Compound	Space group	Theory	Result
Co3Ir2PtTi2	C2/m	SOGGA	unit cell volume 203.6 Å³; number of formula units Z 2; volume per atom 12.72 Å³
BInP2	P-4m2	PET-OMat-S (machine-learned potential)	volume of the unit cell (Z = 1) 72.17 Å³; volume per atom 18.04 Å³
CaCN2 (calcium cyanamide)	R-3m	PET-OMat-S (machine-learned potential)	unit cell volume (hexagonal axes, 12 atoms) 179.0 Å³
ordered Mg0.5Cd0.5Se	I-42d	r2SCAN	conventional cell volume 440.1 Å³; number of atoms in the cell 16; volume per atom 27.51 Å³